Simulation summary

## NiNbO4 (I41md)
r²SCAN+U results
other spins edge below the valence band top: 0.03 eV
other spins edge above the conduction band bottom: 1.59 eV

## FeCoLaSrO6 (Cm, no. 8)
r²SCAN+U results
other spins edge below the valence band top: 0.56 eV
other spins edge above the conduction band bottom: 0.74 eV

## In2CeCsCl6 (R3, no. 146)
r²SCAN+U results
other spins edge below the valence band top: 0.55 eV
other spins edge above the conduction band bottom: 0.82 eV

## NpK3Cl7 (Cm, no. 8)
r²SCAN+U results
other spins edge below the valence band top: 0.01 eV
other spins edge above the conduction band bottom: 0.86 eV

## AmAl2AcO6 (P4_2/ncm, no. 138)
DFT-r2SCAN results
other spins edge below the valence band top: 1.72 eV
other spins edge above the conduction band bottom: 2.79 eV

## AmFr3F8 (I4/mmm, no. 139)
DFT-r2SCAN results
other spins edge below the valence band top: 0.72 eV
other spins edge above the conduction band bottom: 1.42 eV

## BaSr2Eu2Cl10 (I4/mmm)
r²SCAN+rVV10 results
other spins edge below the valence band top: 4.09 eV
other spins edge above the conduction band bottom: 0.15 eV

## CoCe6Br10 (P-1, no. 2)
r²SCAN+rVV10 results
other spins edge below the valence band top: 0.11 eV
other spins edge above the conduction band bottom: 0.27 eV

## K2Pu2ZrSe6 (C2/m)
r²SCAN+rVV10 results
other spins edge below the valence band top: 1.28 eV
other spins edge above the conduction band bottom: 0.47 eV

## NpInCdBr6 (P-31c, no. 163)
r²SCAN+U results
other spins edge below the valence band top: 0.26 eV
other spins edge above the conduction band bottom: 0.16 eV

## Cs3U2SCl10 (I4/mmm)
r²SCAN+U results
other spins edge below the valence band top: 1.24 eV
other spins edge above the conduction band bottom: 1.00 eV

## PdP3O9 (P-1, no. 2)
DFT-r2SCAN results
other spins edge below the valence band top: 0.71 eV
other spins edge above the conduction band bottom: 0.28 eV

## PuSrLi2Cl8 (P-1, no. 2)
r²SCAN+U results
other spins edge below the valence band top: 0.05 eV
other spins edge above the conduction band bottom: 1.05 eV

## BiCrSe3 (P21/m)
r²SCAN+rVV10 results
other spins edge below the valence band top: 0.00 eV
other spins edge above the conduction band bottom: 0.88 eV

## MgFe3O(PO4)3 (P21/m)
r²SCAN+U results
other spins edge below the valence band top: 0.05 eV
other spins edge above the conduction band bottom: 0.58 eV

## CoFe3Sb2P6O24 (R3, no. 146)
r²SCAN+U results
other spins edge below the valence band top: 0.01 eV
other spins edge above the conduction band bottom: 1.19 eV

## EuCs2Br2Cl2 (I4/mmm, no. 139)
r²SCAN+rVV10 results
other spins edge below the valence band top: 4.05 eV
other spins edge above the conduction band bottom: 0.06 eV